We ran r2SCAN with HSE06 band edges on a Mg dopant on an In site in trigonal Cu2InGaO4 (space group P-3m1) (remark: further charges may be stable) and found that its unpaired electron number in the q = 0 state is 1 and its unpaired electron number in the q = -1 state is 0.00. We ran r2SCAN on orthorhombic Y3TcO7 (space group C222_1) and found that its principal EFG component Vzz at the Tc site is -9.92 ×10²¹ V/m², its EFG asymmetry parameter η at the Tc site is 0.29, its magnitude of the Tc quadrupole coupling constant is 30.9 MHz and its highest Tc NQR frequency is 5.12 MHz. We ran MACE-MPA-0 (machine-learned potential) on CdZn2STe2 (space group C222) (-2% biaxial strain in the (001) plane) and found that its cell volume per atom is 24.8 Å^3/atom. When orthorhombic CdSbAs (space group Pna2_1) (temperature: 900, bands: hse06, carriers: electrons, doping: 19) is calculated with AMSET without the carriers' screening of phonons (r2SCAN's bands fitted to HSE06's, with spin-orbit coupling), the polar optical phonon scattering rate of electrons in the pure crystal at 900 K is 75.5 per ps and the Seebeck coefficient calculated with AMSET at 900 K and an electron concentration of 10¹⁹ cm⁻³ is -451 uV/K. When orthorhombic Y7Zn2Te2 (space group Imm2) is calculated with r2SCAN, the magnetic moment is 0.10 μ_B/atom. We ran HSE06 on CdO (space group Pm-3n) and found that its calculated direct band gap is 1.56 eV and its calculated E_gap with SO coupling is 1.54 eV. In experiments on CdO (Fm-3m), the optical gap is 2.5 eV. In experiments on CdO (rock salt, Fm-3m), the smallest direct gap is 2.3 eV. We ran MACE-MPA-0+D3(BJ) (machine-learned potential) on monoclinic Ga2Br4ICl (space group Cm) and found that its Voigt–Reuss–Hill shear modulus is 9.50 GPa, its modulus of elasticity (Hill average) is 24.13 GPa and its isotropic Poisson ratio (VRH) is 0.271. We ran r2SCAN on NiPt3 (space group Pmmn) and found that its DOS at the Fermi level is 1.15 per eV per atom.